Calculated properties

| Formula | Space group | Case | Functional | Migration barrier in all three directions [eV] |
|---|---|---|---|---|
| hexagonal InGaO3 | P63/mmc | O migration by the vacancy mechanism, charge: -2, path: the easiest that leads in all three directions | r²SCAN on a learned potential's paths | 1.42 |
| SnBr<sub>2</sub> | Pnma | Br vacancy hopping, ion charge: -1, path: the easiest that leads in all three directions | r²SCAN+rVV10 on a learned potential's paths | 0.41 |
| ScAlO3 perovskite | Pnma | Sc migration by the vacancy mechanism, charge: 3, path: the easiest that leads in all three directions | r²SCAN on a learned potential's paths | 3.61 |
| Sr<sub>2</sub>SnO<sub>4</sub> | Cmce | Sr vacancy hopping, ion charge: 2, path: the easiest that leads in all three directions | r²SCAN on a learned potential's paths | 3.33 |
| A15 Cr<sub>3</sub>Si | - | Cr vacancy hopping, path: the easiest that leads in all three directions | r²SCAN on a learned potential's paths | 2.84 |